First-principles data

With r2SCAN, we obtain for a random alloy of Al0.5Ti0.5B2 (P6/mmm) a mean nearest-neighbour Al–B distance of 2.38 Å and a mean nearest-neighbour Ti–B distance of 2.38 Å.

With r²SCAN+U, we obtain for a random substitutional alloy of Ti2.25V0.75O5 (P-1) a mean nearest-neighbour V–O distance of 2.07 Å and a mean nearest-neighbour Ti–O distance of 2.02 Å.

With r2SCAN, we obtain for a random alloy of V1.5Cr1.5S4 (C2/m) a mean nearest-neighbour V–S distance of 2.46 Å and a mean nearest-neighbour Cr–S distance of 2.43 Å.

With r²SCAN+rVV10, we obtain for a random alloy of ZnSnSb0.75P1.25 (I-42d) a mean nearest-neighbour Zn–Sb distance of 2.61 Å, a mean nearest-neighbour Zn–P distance of 2.39 Å, a mean nearest-neighbour Sn–Sb distance of 2.77 Å and a mean nearest-neighbour Sn–P distance of 2.55 Å.

Calculations on a random substitutional alloy of LuRh0.25V0.75O3 (Pnma) with r²SCAN+U yield a mean nearest-neighbour V–O distance of 2.01 Å and a mean nearest-neighbour Rh–O distance of 2.05 Å.